First-principles data

r2SCAN predicts that La3Ni4Si2 in C2/m has an optical absorption per unit volume of a small spherical particle in water between 400 and 700 nm of 17 μm²/μm³ and an optical absorption per unit volume of a small spherical particle in water between 700 and 1350 nm of 5.8 μm²/μm³.

r2SCAN gives MgIr4Zn2Sn in P4/mmm an optical absorption per unit volume of a small spherical particle in water between 400 and 700 nm of 17 μm²/μm³ and an optical absorption per unit volume of a small spherical particle in water between 700 and 1350 nm of 8.5 μm²/μm³.

r2SCAN+rVV10 predicts that Sr2Pt2Bi in C2/c has an optical absorption per unit volume of a small spherical particle in water between 400 and 700 nm of 18 μm²/μm³ and an optical absorption per unit volume of a small spherical particle in water between 700 and 1350 nm of 6.9 μm²/μm³.

r2SCAN predicts that TiNiRhIn in I-4m2 has an optical absorption per unit volume of a small spherical particle in water between 400 and 700 nm of 9.9 μm²/μm³ and an optical absorption per unit volume of a small spherical particle in water between 700 and 1350 nm of 3.9 μm²/μm³.

r2SCAN predicts that YZrGa6 in P4/mmm has an optical absorption per unit volume of a small spherical particle in water between 400 and 700 nm of 11 μm²/μm³ and an optical absorption per unit volume of a small spherical particle in water between 700 and 1350 nm of 4.7 μm²/μm³.

r2SCAN predicts that RhAu2Zn4 in I4/mmm has an optical absorption per unit volume of a small spherical particle in water between 400 and 700 nm of 28 μm²/μm³ and an optical absorption per unit volume of a small spherical particle in water between 700 and 1350 nm of 2.2 μm²/μm³.

r2SCAN gives LaZrRh in P4/nmm an optical absorption per unit volume of a small spherical particle in water between 400 and 700 nm of 14 μm²/μm³ and an optical absorption per unit volume of a small spherical particle in water between 700 and 1350 nm of 6.0 μm²/μm³.

r2SCAN gives BaIrAl2 in Cmcm an optical absorption per unit volume of a small spherical particle in water between 400 and 700 nm of 27 μm²/μm³ and an optical absorption per unit volume of a small spherical particle in water between 700 and 1350 nm of 6.6 μm²/μm³.

r2SCAN gives Rh3Si4 in Pnma an optical absorption per unit volume of a small spherical particle in water between 400 and 700 nm of 9.2 μm²/μm³ and an optical absorption per unit volume of a small spherical particle in water between 700 and 1350 nm of 3.7 μm²/μm³.

r2SCAN predicts that Pd8SiAs2 in C2/m has an optical absorption per unit volume of a small spherical particle in water between 400 and 700 nm of 18 μm²/μm³ and an optical absorption per unit volume of a small spherical particle in water between 700 and 1350 nm of 5.2 μm²/μm³.

r2SCAN gives Cu3PSe4 in P-43m an optical absorption per unit volume of a small spherical particle in water between 400 and 700 nm of 14 μm²/μm³ and an optical absorption per unit volume of a small spherical particle in water between 700 and 1350 nm of 6.3 μm²/μm³.

r2SCAN predicts that Sc4RhInGa2 in R-3m has an optical absorption per unit volume of a small spherical particle in water between 400 and 700 nm of 14 μm²/μm³ and an optical absorption per unit volume of a small spherical particle in water between 700 and 1350 nm of 6.7 μm²/μm³.